Computed values

r²SCAN predicts that La2Rh2In (space group #127) has a Tc (μ* = 0.10) of 5.9 K and a Tc (μ* = 0.16) of 3.9 K.

r²SCAN+U gives Cr(Se2O5)(HSeO3) (space group #62) an electron effective mass along the a axis of 2.6 m_e, an electron effective mass along b of 2.8 m_e and an electron effective mass me* along the c direction of 4.9 m_e.

r²SCAN gives LuScO3 (space group P-1) a formation energy of -3.84 eV atom⁻¹.

r²SCAN+SOC predicts that NaCu2ZrCl8 (space group #2) has an orbital contribution to the Cu magnetic moment with spins oriented along [−0.21 −0.25 1] of 0.024 μB and an orbital contribution to the Cu magnetic moment with spins oriented along [0.07 1 0.37] of 0.026 μB.